Simulation summary

Crystal	Space group	System	Method	Remark	Result
rhombohedral C₂Ta₂V	R-3m	-	r2SCAN+DMFT at 600 K with a fixed double counting, paramagnetic	-	DMFT spectral gap in the paramagnetic state 0.0 eV; m*/m_band (DMFT) 1.10; γ per formula unit (DMFT) 4.0 mJ/(mol K²); largest instantaneous local magnetic moment along one axis from DMFT 1.73 μ_B; largest long-lived local moment of the paramagnet along a single axis from dynamical mean-field theory 0.06 μ_B
Na2MnN2	Ibam	double counting: following, bands: r2scan, kelvin: 600	r2SCAN+DMFT at 600 K, paramagnetic	-	DMFT spectral gap in the paramagnetic state 0.0 eV; m*/m_band (DMFT) 1.40; γ per formula unit (DMFT) 6.3 mJ/(mol K²); largest long-lived local moment of the paramagnet along a single axis from dynamical mean-field theory 0.30 μ_B; largest instantaneous local magnetic moment along one axis from DMFT 1.81 μ_B
hexagonal Fe₃Ru	P-6m2	-	PBEsol+DMFT at 600 K with a fixed double counting, paramagnetic	-	DMFT spectral gap in the paramagnetic state 0.0 eV; m*/m_band (DMFT) 2.49; γ per formula unit (DMFT) 34.1 mJ/(mol K²); instantaneous local moment from dynamical mean-field theory 2.324 μ_B; DMFT persistent local moment 1.47 μ_B
monoclinic Cr₄LuScSi₄	C2/m	-	PBEsol+DMFT at 600 K with a fixed double counting, paramagnetic	-	DMFT spectral gap in the paramagnetic state 0.0 eV; m*/m_band (DMFT) 3.49; γ per formula unit (DMFT) 137.9 mJ/(mol K²); instantaneous local moment from dynamical mean-field theory 2.7 μ_B; DMFT persistent local moment 1.90 μ_B
orthorhombic B₂Fe₄V₉	Cmmm	double counting: fixed, bands: r2scan, kelvin: 600	r2SCAN+DMFT at 600 K with a fixed double counting, paramagnetic	-	DMFT spectral gap in the paramagnetic state 0.0 eV; largest long-lived local moment of the paramagnet along a single axis from dynamical mean-field theory 0.58 μ_B; largest instantaneous local magnetic moment along one axis from DMFT 1.88 μ_B
ZrTiVMn3	P63mc	double counting: fixed, bands: pbesol, kelvin: 600	PBEsol+DMFT at 600 K with a fixed double counting, paramagnetic	-	DMFT spectral gap in the paramagnetic state 0.0 eV; m*/m_band (DMFT) 1.83; γ per formula unit (DMFT) 39.2 mJ/(mol K²); largest long-lived local moment of the paramagnet along a single axis from dynamical mean-field theory 0.91 μ_B; largest instantaneous local magnetic moment along one axis from DMFT 2.30 μ_B
hexagonal VZn₂	P6/mmm	j: 0.32, double counting: fixed, bands: pbesol, kelvin: 600	PBEsol+DMFT at 600 K with J = 0.32 eV and a fixed double counting, paramagnetic	-	DMFT spectral gap in the paramagnetic state 0.0 eV; m*/m_band (DMFT) 1.47; γ per formula unit (DMFT) 9.3 mJ/(mol K²); largest long-lived local moment of the paramagnet along a single axis from dynamical mean-field theory 0.58 μ_B; largest instantaneous local magnetic moment along one axis from DMFT 1.89 μ_B
tetragonal FeRh₂	I4/mmm	-	PBEsol+DMFT at 600 K with a fixed double counting, paramagnetic	-	DMFT spectral gap in the paramagnetic state 0.0 eV; largest instantaneous local magnetic moment along one axis from DMFT 2.69 μ_B; largest long-lived local moment of the paramagnet along a single axis from dynamical mean-field theory 2.32 μ_B
Mg6CoRu3	R32	double counting: fixed, bands: pbesol, kelvin: 600	PBEsol+DMFT at 600 K with a fixed double counting, paramagnetic	-	DMFT spectral gap in the paramagnetic state 0.0 eV; m*/m_band (DMFT) 1.40; γ per formula unit (DMFT) 32.9 mJ/(mol K²); largest long-lived local moment of the paramagnet along a single axis from dynamical mean-field theory 0.50 μ_B; largest instantaneous local magnetic moment along one axis from DMFT 1.49 μ_B
La4Pd3Sn4	R3	-	PBEsol+DMFT at 600 K with a fixed double counting, paramagnetic	-	DMFT spectral gap in the paramagnetic state 0.0 eV; m*/m_band (DMFT) 1.01; γ per formula unit (DMFT) 21.2 mJ/(mol K²); largest instantaneous local magnetic moment along one axis from DMFT 0.72 μ_B; largest long-lived local moment of the paramagnet along a single axis from dynamical mean-field theory 0.00 μ_B
tetragonal C₈Co₂CuTi₈	I4/mmm	double counting: fixed, bands: pbesol, kelvin: 600	PBEsol+DMFT at 600 K with a fixed double counting, paramagnetic	-	DMFT spectral gap in the paramagnetic state 0.0 eV; m*/m_band (DMFT) 2.12; γ per formula unit (DMFT) 48.5 mJ/(mol K²); largest long-lived local moment of the paramagnet along a single axis from dynamical mean-field theory 0.91 μ_B; largest instantaneous local magnetic moment along one axis from DMFT 1.60 μ_B
cubic CuNi₇	Fm-3m	u: 6.0, double counting: fixed, bands: pbesol, kelvin: 600	PBEsol+DMFT at 600 K with U = 6 eV and a fixed double counting, paramagnetic	-	DMFT spectral gap in the paramagnetic state 0.0 eV; m*/m_band (DMFT) 1.70; γ per formula unit (DMFT) 98.7 mJ/(mol K²); largest long-lived local moment of the paramagnet along a single axis from dynamical mean-field theory 0.30 μ_B; largest instantaneous local magnetic moment along one axis from DMFT 1.03 μ_B
cubic NiPd₆Sn	Fm-3m	double counting: fixed, bands: pbesol, kelvin: 600	PBEsol+DMFT at 600 K with a fixed double counting, paramagnetic	-	DMFT spectral gap in the paramagnetic state 0.0 eV; largest long-lived local moment of the paramagnet along a single axis from dynamical mean-field theory 0.70 μ_B; largest instantaneous local magnetic moment along one axis from DMFT 1.07 μ_B
hexagonal BaMoO₃	P6₃/mmc	double counting: following, bands: r2scan, kelvin: 600	r2SCAN+DMFT at 600 K, paramagnetic	-	DMFT spectral gap in the paramagnetic state 0.0 eV; largest long-lived local moment of the paramagnet along a single axis from dynamical mean-field theory 0.92 μ_B; largest instantaneous local magnetic moment along one axis from DMFT 1.83 μ_B
Nd3Ni2Al5	P4/mbm	double counting: fixed, bands: pbesol, kelvin: 600	PBEsol+DMFT at 600 K with a fixed double counting, paramagnetic	4f levels left out; 4f moments left out	DMFT spectral gap in the paramagnetic state 0.0 eV; m*/m_band (DMFT) 1.07; γ per formula unit (DMFT) 6.8 mJ/(mol K²); largest long-lived local moment of the paramagnet along a single axis from dynamical mean-field theory 0.03 μ_B; largest instantaneous local magnetic moment along one axis from DMFT 1.00 μ_B
tetragonal FeMn₂Se₃	P4/nmm	double counting: fixed, bands: pbesol, kelvin: 600	PBEsol+DMFT at 600 K with a fixed double counting, paramagnetic	-	DMFT spectral gap in the paramagnetic state 0.0 eV; largest long-lived local moment of the paramagnet along a single axis from dynamical mean-field theory 4.45 μ_B; largest instantaneous local magnetic moment along one axis from DMFT 4.50 μ_B